compound & space group & functional & remark & result \\
\hline
PuMn2 & P63/mmc & LDA & doubtful & volume of the unit cell (12 atoms) 161.6 Å³; volume per atom 13.47 Å³ \\
TaTi4Al5 & P4/mmm & PBEsol & - & volume of the unit cell (10 atoms) 158.9 Å³ \\
GaSF & R3m & r2SCAN+D3(BJ) & - & volume of the unit cell (hexagonal axes) 171.1 Å³; number of formula units Z 3; volume per atom 19.02 Å³ \\
V2AuGe & Pmmn & r2SCAN & - & volume of the unit cell 731.0 Å³; number of formula units Z 12 \\
CoGe2 & Fm-3m & LDA & - & volume of the unit cell (12 atoms) 169.9 Å³ \\
Hf3Ti5C2N4 & P1 & PET-OMAD-S (machine-learned potential) & - & volume of the unit cell 164.9 Å³; number of formula units Z 1 \\
Sn3S2Se & P-3m1 & PBEsol & - & volume of the unit cell (Z = 2) 292.9 Å³ \\
EuBi2O4Cl & P4/mmm & MACE-MPA-0 (machine-learned potential) & - & volume of the unit cell 142.6 Å³; number of formula units Z 1; volume per atom 17.83 Å³ \\
LiPHF5 & P-1 & r2SCAN & - & volume of the unit cell 174.7 Å³; number of formula units Z 2; volume per atom 10.92 Å³ \\
BeZnGe2As4 & I-4 & r2SCAN & - & volume of the unit cell 338.1 Å³; number of atoms in the cell 16 \\
W3Ta & P2/m & PBEsol & - & volume of the unit cell (4 atoms) 64.36 Å³ \\
BSb & P63/mmc & vdW-DF2 & - & volume of the unit cell 107.7 Å³; number of formula units Z 2; volume per atom 26.93 Å³ \\
wurtzite BP & - & r2SCAN+rVV10 & - & volume of the unit cell (4 atoms) 46.40 Å³ \\
Ag2VPO6 & C2/m & PBEsol & - & volume of the unit cell (Z = 4) 489.0 Å³; volume per atom 12.23 Å³ \\
CaHfNb2O8 & I-4m2 & MACE-MPA-0 (machine-learned potential) & - & volume of the unit cell 340.6 Å³; number of formula units Z 2 \\
CsKAu & Pnma & LDA & - & volume of the unit cell (Z = 4) 447.0 Å³ \\
Na2AuCl & Fm-3m & PBEsol & - & volume of the unit cell 356.1 Å³; number of formula units Z 4 \\
WCoB & P-62m & r2SCAN+rVV10 & - & volume of the unit cell (9 atoms) 91.26 Å³ \\
HfTiGe2O8 & Imm2 & r2SCAN & - & volume of the unit cell 250.2 Å³; number of formula units Z 2; volume per atom 10.42 Å³ \\
BaSiN2 & I222 & HSE06 & - & volume of the unit cell 300.8 Å³; number of atoms in the cell 16; volume per atom 18.80 Å³ \\
Ag2Au2Sn & Cm & SOGGA & - & volume of the unit cell (Z = 2) 176.1 Å³; volume per atom 17.61 Å³ \\
Ru2Ge3 & P-4c2 & HSE06+D3 & - & volume of the unit cell (Z = 4) 290.0 Å³ \\
Cs3TlF4 & R3m & r2SCAN-L & - & volume of the unit cell (hexagonal axes, 24 atoms) 626.3 Å³ \\
cryolite (Na3AlF6) & - & r2SCAN & - & volume of the unit cell (Z = 2) 230.6 Å³ \\
GaAl2As3 & I-4m2 & GFN1-xTB (tight binding) & - & volume of the unit cell (12 atoms) 269.3 Å³; volume per atom 22.44 Å³ \\
rock salt CaSe & Fm-3m & BEEF-vdW & - & volume of the unit cell (8 atoms) 216.2 Å³; volume per atom 27.03 Å³ \\
As & Pm-3m & PBEsol & - & volume of the unit cell (1 atom) 19.54 Å³ \\
BiI2Br & P1 & HSE06+D3(BJ) & - & volume of the unit cell 306.1 Å³; number of atoms in the cell 8 \\
NbPdSi & Pnma & PET-OMAD-S (machine-learned potential) & - & volume of the unit cell (Z = 4) 177.4 Å³ \\
cubic Bi2Sn2O7 & - & PET-OMat-S (machine-learned potential) & - & volume of the unit cell (Z = 8) 1238 Å³ \\
Li2SrSnTe4 & I-42m & HSE06+D3 & - & volume of the unit cell 472.6 Å³; number of formula units Z 2 \\
Mg3RhGa2 & Immm & PET-MAD-S 1.6 (machine-learned potential) & doubtful: it relaxed to a cell whose proportions differ from the given one's by over 8% & volume of the unit cell (12 atoms) 213.9 Å³ \\